Computed values

When Ba2ScO4 (I4/mmm) is calculated with DFT-r2SCAN, the energy above hull is 57 meV/atom, the cohesive energy is 5.78 eV/atom, the states at Fermi level is 0.62 per eV per atom, the unenhanced Sommerfeld coefficient is 10.29 mJ/(mol K²) and the density is 5.48 g/cm³.
We ran DFT-r2SCAN on Zn2Ga5Al5 (C2/m) and found that its energy above hull is 119 meV/atom, its cohesive energy is 2.81 eV/atom, its states at Fermi level is 0.35 per eV per atom, its unenhanced Sommerfeld coefficient is 10.0 mJ/(mol K²) and its density is 4.93 g/cm³.